Computed values

Crystal & Symmetry & Theory & Cell volume V [Å³] & Number of formula units Z \\
\hline
AgMg4Rh & P4/mmm & N12 & 106.2 & 1 \\